rhombohedral Hf2Mn3Si (R-3m, #166) by r2SCAN → net moment 1.61 μB/formula unit
orthorhombic PbSiO3 (P212121, #19) by r2SCAN → net moment 0.00 μB/formula unit
tetragonal Cr2O4F (P4/n, #85) by r2SCAN → net moment 0.00 μB/formula unit
Zr3CCl4 (P3m1) by vdW-DF3-opt2 → net moment 0.00 μB/formula unit
rhombohedral Mg2SbBr4 (R-3m, #166) by vdW-DF3-opt2 → net moment 0.00 μB/formula unit
tetragonal Ta2Ga (I4/mcm, #140) by r2SCAN → net moment 0.00 μB/formula unit
tetragonal V3O4 (I4/mmm, #139) by N12 (remark: doubtful; other calculations of this phase find no net moment) → net moment 1.04 μB/formula unit
hexagonal CuNb3Se6 (P6322, #182) by r²SCAN+rVV10 (remark: the magnetic order is undecided) → net moment 0.00 μB/formula unit
monoclinic Co4Ni4Ir (C2/m, #12) by r2SCAN → net moment 11.12 μB/formula unit
monoclinic Mo2Ru7Co3 (Pm, #6) by PBEsol → net moment 0.35 μB/formula unit
rhombohedral Na2Ti5C3O4 (R-3m, #166) by r2SCAN → net moment 0.00 μB/formula unit
TaPtSi (P4/nmm) by PBE → net moment 0.00 μB/formula unit
rhombohedral Mo4CoGaSe7S (R3m, #160) by PBEsol (remark: another spin order may be lower) → net moment 1.95 μB/formula unit
B2 DyAl by HSE06 (remark: other calculations of this phase find no net moment) → net moment 4.95 μB/formula unit
monoclinic CrTiO(PO4) (C2/c, #15) by r2SCAN → net moment 3.00 μB/formula unit
tetragonal FeNi2Pt2 (P4/m, #83) by r2SCAN → net moment 5.68 μB/formula unit
monoclinic Sc4Mn2In3C3 (C2/c, #15) by r2SCAN → net moment 0.00 μB/formula unit
orthorhombic CsLi(N3)(OH) (Pnma, #62) by r2SCAN → net moment 0.00 μB/formula unit
tetragonal KCa2LaF8 (P4/mmm, #123) by r2SCAN → net moment 0.00 μB/formula unit
LiPa3O8 (Pm-3m) by HSE06 → net moment 0.00 μB/formula unit
tetragonal Nb2Te (P4/mmm, #123) by r²SCAN+D4 → net moment 0.00 μB/formula unit
NiAl2 (Fm-3m) by r2SCAN → net moment 0.00 μB/formula unit
cubic RaZn7Sc16O32 (P-43m, #215) by r²SCANh → net moment 0.00 μB/formula unit
monoclinic Bi2CdSe4 (C2/m, #12) by r²SCAN+rVV10 → net moment 0.00 μB/formula unit
Y2Ni2Sn (Immm) by PBE → net moment 0.00 μB/formula unit
cubic ZnPuF6 (Fm-3m, #225) by r2SCAN → net moment 0.00 μB/formula unit
tetragonal Ti2Fe2RhPdAl2 (P-4m2, #115) by PBEsol (remark: doubtful) → net moment 0.23 μB/formula unit
orthorhombic SrNb2O6 (Pbcn, #60) by HSE06 → net moment 0.00 μB/formula unit
orthorhombic Co2OSeI2 (Pmm2, #25) by rev-vdW-DF2 (remark: another spin order may be lower) → net moment 1.74 μB/formula unit
spinel CuV2S4 by optB86b-vdW (remark: in its own antiferromagnetic order) → net moment 0.00 μB/formula unit
hexagonal Co3Ge2Sb (P6/mmm, #191) by r2SCAN → net moment 0.00 μB/formula unit
rhombohedral Sr3Co2O6 (R-3c, #167) by r2SCAN (remark: the magnetic order is undecided) → net moment 0.00 μB/formula unit